Computed values

## Ti2Cu3Ni [Cmmm, no. 65]
PBEsol results
cell volume: 152.4 Å³
number of atoms in the cell: 12
volume per atom: 12.70 Å³

## Cs3Rb2CuBiSb [R3m, no. 160]
r²SCAN results
cell volume (hexagonal axes): 1040 Å³
number of formula units Z: 3
volume per atom: 43.33 Å³

## MgHgBi [F-43m, no. 216]
SevenNet-0 (machine-learned potential) results
cell volume (Z = 4): 346.2 Å³
volume per atom: 28.85 Å³

## Ti2Pd3 [Cmcm, no. 63]
PBEsol results
cell volume (Z = 4): 301.3 Å³
volume per atom: 15.07 Å³

## Y2AuAlTe5 [P3m1, no. 156]
rev-vdW-DF2 results
cell volume (9 atoms): 267.2 Å³
volume per atom: 29.69 Å³

## LiScGe [P-62m, no. 189]
r²SCAN results
cell volume (Z = 3): 156.9 Å³

## Mg3ZnTe4 [P-43m, no. 215]
WC results
cell volume: 256.6 Å³
number of formula units Z: 1

## PtAu [Pmmn, no. 59]
SG4 results
cell volume: 63.64 Å³
number of atoms in the cell: 4

## Co3Al4 [C2/m, no. 12]
r²SCAN results
cell volume: 177.4 Å³
number of atoms in the cell: 14

## face-centered cubic Rh
HSE06 results
cell volume: 53.92 Å³
number of atoms in the cell: 4

## LaMgSnH [P4/nmm, no. 129]
r²SCAN results
cell volume (Z = 2): 171.1 Å³

## K3NiO2 [P4_2/mnm, no. 136]
PBEsol results
cell volume (12 atoms): 248.9 Å³

## Ga2Al3As3Sb2 [Imm2, no. 44]
HSE06 results
cell volume: 507.1 Å³
number of atoms in the cell: 20

## AgFeO2 [I-42d, no. 122]
r2SCAN+U results
cell volume (Z = 4): 221.9 Å³
volume per atom: 13.87 Å³

## Sr3ZnTcO6 [R-3c, no. 167]
r²SCAN results
cell volume (hexagonal axes, 66 atoms): 906.2 Å³

## CuSnO2 [P4mm, no. 99]
LDA results
remark: doubtful: it relaxed to a cell whose proportions differ from the given one's by over 8%
cell volume: 54.65 Å³
number of formula units Z: 1